DFT results

CsAgTe$_{2}$ in P4/nmm, #129 | r2SCAN | cell volume V (Z = 2): 290.8 Å³
HgSO$_{4}$ in Pmn2$_{1}$, #31 | PBEsol | unit-cell volume: 154.1 Å³ | number of formula units Z: 2